With MACE-MPA-0 (machine-learned potential), we obtain for A-type Y₂O₃ (space group P3̄m1) a cell volume V of 69.31 Å³, a number of atoms in the cell of 5 and a volume per atom of 13.86 Å³.
Calculations on In2PAs (space group R-3m) with PBEsol yield a cell volume V (hexagonal axes, 12 atoms) of 257.0 Å³.
With MACE-MPA-0 (machine-learned potential), we obtain for monoclinic Cu₅Mo (space group P2/m) a cell volume V (Z = 1) of 76.09 Å³.
Calculations on cubic TlNd₃ (space group Pm3̄m) with PBE yield a cell volume V (4 atoms) of 125.2 Å³.
With vdW-DF-cx, we obtain for tetragonal Cs₃SeO₄F (space group I4/mcm) a cell volume V of 768.9 Å³ and a number of atoms in the cell of 36.
Calculations on orthorhombic Nb₂ZrN₄ (space group Cmcm) with r2SCAN yield a cell volume V of 314.4 Å³, a number of formula units Z of 4 and a volume per atom of 11.23 Å³.
Calculations on Fe4N (space group P-43m) with MACE-MPA-0 (machine-learned potential) yield a cell volume V of 54.60 Å³ and a number of formula units Z of 1.
With r2SCAN, we obtain for tetragonal MoZrC₂ (space group P4/mmm) a cell volume V (4 atoms) of 46.32 Å³.
Calculations on hexagonal AlMgB₄ (space group P6/mmm) with PBEsol yield a cell volume V (Z = 1) of 53.25 Å³ and a volume per atom of 8.875 Å³.
With LDA, we obtain for orthorhombic RhAlW₂ (space group Pmm2) a cell volume V (Z = 1) of 58.17 Å³.
Calculations on zinc-blende InP (space group F-43m) with PBEsol yield a cell volume V (Z = 4) of 203.2 Å³ and a volume per atom of 25.40 Å³.
With r2SCAN, we obtain for monoclinic BiSnIn₂Au₂ (space group Cm) a cell volume V of 306.3 Å³ and a number of formula units Z of 2.
With r2SCAN0, we obtain for cubic Mg₂SiO₄ (space group Fd3̄m) a cell volume V of 514.1 Å³, a number of atoms in the cell of 56 and a volume per atom of 9.180 Å³.
With r2SCAN, we obtain for orthorhombic Pt₃RhEu₄ (space group Pmm2) a cell volume V of 191.0 Å³, a number of atoms in the cell of 8 and a volume per atom of 23.88 Å³.
Calculations on L12 Fe3Pt (space group Pm-3m) with EAM (force field) yield a cell volume V of 47.73 Å³, a number of atoms in the cell of 4 and a volume per atom of 11.93 Å³.
With PET-OMAD-S (machine-learned potential), we obtain for Sc3PdAl3Si2 (space group P-62m) a cell volume V of 151.4 Å³ and a number of atoms in the cell of 9.